Calculated properties

orthorhombic Ba2SrThSe7 (space group Imm2); r²SCAN+rVV10; effective electron mass in the a direction 0.14 m_e; me*[001] 1.3 m_e
monoclinic CsRb2GdF6 (space group C2/m); DFT-r2SCAN; electron effective mass in a direction tilted 15 degrees from the a axis 0.52 m_e; electron effective mass along b 0.53 m_e; electron effective mass me* at 15° from the (001) normal 0.60 m_e